orthorhombic Y2RhSbO7 (Imma) by DFT (r2SCAN) → unit cell volume (Z = 4) 537.2 Å³, volume per atom 12.21 Å³